- MgZnGeTe3 [R3m]: r²SCAN+rVV10 volume of the unit cell (hexagonal axes, Z = 3) 535.5 Å³